{"compound": "pyrite-type RhTe2", "method": "r2SCAN", "electronic density of states at the Fermi level N(EF) [per eV per atom]": 0.66}
{"compound": "Ag2EuCsTe4", "space_group": "P4mm, tetragonal", "method": "r²SCAN+rVV10", "electronic density of states at the Fermi level N(EF) [per eV per atom]": 0.41}
{"compound": "Zn2Mg3Sc3", "space_group": "R3m, rhombohedral", "method": "r2SCAN", "electronic density of states at the Fermi level N(EF) [per eV per atom]": 0.65}
{"compound": "Al3GaY3", "space_group": "Imm2, orthorhombic", "method": "r2SCAN", "electronic density of states at the Fermi level N(EF) [per eV per atom]": 0.49}
{"compound": "Cr4Zr4Si7", "space_group": "I4/mmm, tetragonal", "method": "r2SCAN", "electronic density of states at the Fermi level N(EF) [per eV per atom]": 0.51}
{"compound": "La6RhSn2", "space_group": "P-62m", "method": "r2SCAN", "electronic density of states at the Fermi level N(EF) [per eV per atom]": 0.96}
{"compound": "Al4Cu2Pd", "space_group": "I4/mmm, tetragonal", "method": "r2SCAN", "electronic density of states at the Fermi level N(EF) [per eV per atom]": 0.20}
{"compound": "SnRhSc", "space_group": "P-62m, hexagonal", "method": "r2SCAN", "electronic density of states at the Fermi level N(EF) [per eV per atom]": 0.52}
{"compound": "RhFe3Zr2", "space_group": "P6_3/mmc, hexagonal", "method": "r2SCAN", "electronic density of states at the Fermi level N(EF) [per eV per atom]": 0.76}
{"compound": "IrYLa2", "space_group": "Pnma, orthorhombic", "method": "r2SCAN", "electronic density of states at the Fermi level N(EF) [per eV per atom]": 0.90}
{"compound": "Mn2MgAsO4", "space_group": "C2/c, monoclinic", "method": "r²SCAN+U", "electronic density of states at the Fermi level N(EF) [per eV per atom]": 0.017}
{"compound": "GaZn4Ni5", "space_group": "P4/mmm, tetragonal", "method": "r2SCAN", "electronic density of states at the Fermi level N(EF) [per eV per atom]": 0.38}
{"compound": "CuRhSrSi2", "space_group": "I-4m2, tetragonal", "method": "r2SCAN", "electronic density of states at the Fermi level N(EF) [per eV per atom]": 0.55}
{"compound": "Zn9Mg4Ba", "space_group": "I4/mcm, tetragonal", "method": "r2SCAN", "electronic density of states at the Fermi level N(EF) [per eV per atom]": 0.21}
{"compound": "ordered Nb2W0.5Mo2.5", "space_group": "P4/mmm, tetragonal", "method": "r2SCAN", "electronic density of states at the Fermi level N(EF) [per eV per atom]": 0.55}
{"compound": "PtIn6Bi2", "space_group": "P-62m", "method": "r²SCAN+rVV10", "electronic density of states at the Fermi level N(EF) [per eV per atom]": 0.42}